First-principles data

* R-3m TlSbTe2(0001) on C2/c GdNbO4(22-1): r2SCAN+rVV10 with HSE06 band edges (remark: 4f levels left out) VBO (film − the substrate) 3.82 eV, CBO (film − the substrate) -1.25 eV
* SnIrSe (P2_1/c, no. 14): DFT (r2SCAN) elastic modulus c46 -20.8 GPa
* Mg2PdO4 (Cm, no. 8): DFT (r2SCAN) average volume per atom 10.9 Å3/atom
* Pd6Cu2In (C2/m, no. 12): DFT (r2SCAN) mean Bader atomic volume of palladium 15.8 Å³, mean Bader atomic volume of copper 11.7 Å³, mean Bader atomic volume of indium 14.4 Å³
* Nb4Ge2C (Pbam, no. 55): DFT (r2SCAN) absorptive part ε2 of the interband dielectric function averaged from 800 to 2500 nm 30
* In3PO4 (P6_3, no. 173), F substitutional on O (F_{O}), 6c (0.13, 0.55, 0.62): r2SCAN with HSE06 band edges 300 K emission peak width (FWHM) for capture of a VBM hole by the 0 charge state 0.35 eV
* Tl2CoNp3O12 (C2/m, no. 12): DFT (r2SCAN) effective hole mass parallel to b 8.6 m_0, effective mass of holes at an angle of 22° to [101] 12 m_0, effective mass of holes at an angle of 10° to [10−1] 21 m_0
* Cs6AgAu2I3 (C2/m, no. 12): r2SCAN+rVV10 Bader partial charge averaged over Cs sites 0.79 e, Bader partial charge averaged over Ag sites -0.71 e, Bader partial charge averaged over Au sites -0.80 e, Bader partial charge averaged over I sites -0.81 e
* PdIrTeO6 (P-31c, no. 163), neutral Pd vacancy (V_{Pd}), Pd-rich: DFT (r2SCAN) formation energy of the unrelaxed defect 1.90 eV, net moment change -4 μB
* Sc4FeIn (C2/c, no. 15): DFT (r2SCAN) principal component of the electric field gradient at the iron site -3.51 ×10²¹ V/m², EFG asymmetry parameter η at the Fe site 0.03, principal component of the electric field gradient at the indium site 8.71 ×10²¹ V/m², EFG asymmetry parameter η at the In site 0.79, magnitude of e²qQ/h at the In site 163 MHz, highest NQR transition frequency for In 25.7 MHz
* WO2(SeO3) (Cc, no. 9): DFT (r2SCAN) elastic modulus c44 43.6 GPa, elastic modulus c55 48.3 GPa, elastic modulus c66 20.8 GPa, elastic modulus c15 10.9 GPa, elastic modulus c25 -9.4 GPa, elastic modulus c35 -34.6 GPa
* Ca2Hf7O16 (R-3, no. 148): GW (G0W0 from r2SCAN) calculated minimum vertical gap between the valence and conduction bands 6.56 eV, renormalisation factor Z at the valence-band maximum 0.78, Z factor at the conduction band edge 0.84, bandgap calculated with spin–orbit coupling (SOC) 6.52 eV, calculated minimum direct band gap with spin-orbit coupling 6.56 eV
* LaRhTiO6 (C2, no. 5): DFT (r2SCAN) effective mass of holes at an angle of 22° to [101] 4.7 m_0, effective hole mass parallel to b 6.6 m_0, effective mass of holes at an angle of 21° to [10−1] 10 m_0
* BeHg2Te3 (Cmc21), (100) surface, 6.5 Å film: DFT (r2SCAN) E_vac − E_CBM 3.74 eV
* Ni2IrGa (P4/mmm): DFT (r2SCAN) volume magnetization μ0M 0.25 T, Fermi-level spin polarization -19 %
* hexagonal Mg (10-10) covered by orthorhombic ScGe (111): r2SCAN+rVV10 interfacial work of separation 1.43 J/m², shortest nearest-neighbour distance across the interface 2.64 Å, contact potential Vc 0.518 eV
* K4Zr5O12 (P-3m1): DFT (r2SCAN) B0 139 GPa
* RuIrO4 (Pmn2_1, no. 31): SCAN density of states within about 0.4 eV of the Fermi energy 0.461 states/eV per atom
* ordered zinc-blende Si0.5Ge0.5, H interstitial migration, q = -1: CCSD(T) embedded in RPA+ (remark: The region's orbitals weren't clearly set apart from the rest in both structures, so the two regions may not be alike; The program warned of embedding_orbital_count_uncertain) 3D migration barrier 0.80 eV
* FeCr2O4 (Fd-3m): DFT (PBEsol) net spin moment 0.14 μB/atom [experiment: saturation moment per atom 0.12 μB (spinel, 4.2 K, at 10 kOe)]
* Y3Se (R-3m, no. 166): r2SCAN+rVV10 electron occupation of the 4d subshell per yttrium atom 2.0, centre of gravity of the occupied Y 4d states with respect to the Fermi energy -1.56 eV, electron occupation of the 4p subshell per selenium atom 4.6, centre of gravity of the occupied Se 4p states with respect to the Fermi energy -4.72 eV
* Sr2Zn2O2SeS (P3m1, no. 156), electrons as charge carriers: r2SCAN+SOC S at carrier concentration 1e+18 cm⁻³ and T = 900 K -484 μV K⁻¹, S at carrier concentration 1e+19 cm⁻³ and T = 900 K -289 μV K⁻¹, S at carrier concentration 1e+20 cm⁻³ and T = 900 K -119 μV K⁻¹
* LiCl5 (Cm, no. 8): r2SCAN+rVV10 first-order pressure coefficient of the electronic gap -154 meV/GPa, calculated change in band gap per unit volumetric strain 1.76 eV, calculated direct band gap deformation potential ∂Eg,dir/∂ln V 1.29 eV, modulus of hydrostatic compression 11.4 GPa
* wurtzite BeO, pair made of interstitial H and interstitial H (H_{i}–H_{i}): PBE0 pairing energy for H_{i}⁺¹ + H_{i}⁺¹ -> (H_{i}-H_{i})⁺² (positive = bound) -0.52 eV, pairing energy for H_{i}⁻¹ + H_{i}⁺¹ -> (H_{i}-H_{i})⁰ (positive = bound) 2.52 eV, pairing energy for H_{i}⁻¹ + H_{i}⁻¹ -> (H_{i}-H_{i})⁻² (positive = bound) -0.30 eV